{"formula": "InY₃Se₆", "sg": "Cmc2₁", "xc": "r2SCAN+rVV10 shifted to the HSE06 gap", "refractive index for 589 nm light polarised parallel to the a-axis": 2.87, "refractive index nb at 589 nm": 2.80, "c-axis refractive index at 589 nm": 2.93}
{"formula": "BiPtSr", "sg": "Pnma", "xc": "r2SCAN+rVV10", "C_abs/V of a small sphere in water (400–700 nm) [μm²/μm³]": 15, "C_abs/V of a small sphere in water (700–1350 nm) [μm²/μm³]": 5.9}
{"formula": "C₁₄H₁₀O₅", "sg": "C2/c", "xc": "r2SCAN+rVV10", "n-type DOS effective mass [m₀]": 6.8, "effective conduction band density of states (300 K) [cm⁻³]": 4.4e+20, "gap to the next-higher conduction band [eV]": 0.00, "hole effective mass mh* [m₀]": 23, "hole DOS mass mdh [m₀]": 11, "Nv at 300 K [cm⁻³]": 8.9e+20}
{"formula": "Mn3Co", "sg": "P-1", "xc": "r2SCAN meta-GGA", "theoretical Eg [eV]": 0.00}
{"formula": "MoSrAsO₆", "sg": "P312", "xc": "r2SCAN+U", "modulus of rigidity (G) [GPa]": 45.9, "E [GPa]": 121, "Poisson ratio": 0.32, "ρ_calc [g/cm^3]": 4.88, "bulk modulus of elasticity [GPa]": 95.0, "A^U": 1.8}
{"formula": "AlGd", "sg": "Pbcm", "case": "(100) surface plane, Al termination above Gd", "xc": "r2SCAN meta-GGA", "magnetization integrated within the sphere around each topmost Gd atom [μB]": 7.37}
{"formula": "sodium orthotantalate", "sg": "C2/m", "xc": "DFT (PBEsol)", "remark": "doubtful", "orientationally averaged effective hole mass (harmonic average) [m₀]": 1.522}
{"formula": "Pd₆ScSb", "sg": "P4/mmm", "xc": "PBEsol with spin–orbit coupling", "a-axis resistivity at 300 K [uOhm cm]": 26, "c-axis resistivity at 300 K [uOhm cm]": 30}
{"formula": "Ba₄Si₂Te₅Se₃", "sg": "P1", "case": "(011) surface plane, Ba termination above Te", "xc": "r2SCAN+rVV10", "averaged surface energy E_surf [J/m2]": 0.31, "isotropic part of the mean tensile surface stress [N/m]": 0.1}
{"formula": "Mg₂TeSe", "sg": "Cm", "case": "Vac_Se, site 2a: 0.93 0 0.29", "xc": "r2SCAN+rVV10 with HSE06 band edges", "remark": "further charges may be stable", "number of unpaired electrons in the +2 charge state": 0.00, "number of unpaired electrons in the 0 charge state": 0.00, "number of unpaired electrons in the -1 charge state": 1}
{"formula": "SrVP₂O₈", "sg": "P1̄", "xc": "r2SCAN+U", "average net Bader charge per Sr atom [e]": 1.73, "average net Bader charge per V atom [e]": 2.22, "average net Bader charge per P atom [e]": 3.85, "average net Bader charge per O atom [e]": -1.46}
{"formula": "Ti₇AlN₈", "sg": "Fm3̄m", "case": "(100) surface plane, Ti₄N₄ termination above AlTi₃N₄ and, on the other side, AlTi₃N₄ termination above Ti₄N₄", "xc": "r2SCAN meta-GGA", "averaged surface energy E_surf [J/m2]": 1.50, "isotropic part of the mean tensile surface stress [N/m]": 4.1}